DFT results

TiVS3(100) [P21/m], t_film = 11.4 Å | DFT (PBEsol) | net spin moment: 0.09 μB per atom
Ga2SbAs [Cm] | MACE-MPA-0 (machine-learned potential) | highest zone-center phonon frequency of the computed cell: 228.0 cm-1 | mixing energy relative to GaAs and GaSb in the P63mc structure: 27.34 meV atom⁻¹
PtI2 [R-3] | Boltzmann equation in r2SCAN+rVV10 | fractional contribution of intermode tunnelling to κ_ph at T = 300 K from the phonon Boltzmann equation in r2SCAN: 4.64 % | κ_L anisotropy (max/min) at 300 K from the r²SCAN phonon BTE: 1.15 | lattice thermal conductivity along the least conductive direction at 300 K (BTE, r2SCAN): 0.73 W/(m K) | mean relative spectral width of the phonon modes at 300 K from Boltzmann transport theory at the r²SCAN level: 1.17 % | mean κ_lat at T = 300 K obtained by solving the phonon Boltzmann equation with r2SCAN force constants: 0.81 W/(m K)
Y2CuAs2 [P63/mmc] | DFT (r2SCAN) | formation energy from the elements: -1.35 eV/atom
BaCa(O2)2 [P-1] | DFT (r2SCAN) | compression modulus: 82 GPa
CaPuGe2O7 [C2] | DFT (r2SCAN) | μ_0M: 0.29 T
Ti2VS4 [C2/m] | hybrid DFT (HSE06) | calculated E_gap: 0.55 eV
Mg4MnTe4S [I-4] | r2SCAN+rVV10 | F_vib(50 K): 30 meV atom⁻¹ | F_vib(100 K): 25 meV atom⁻¹ | F_vib(200 K): 3 meV atom⁻¹ | F_vib(298 K): -29 meV atom⁻¹ | F_vib(600 K): -171 meV atom⁻¹ | F_vib(1000 K): -419 meV atom⁻¹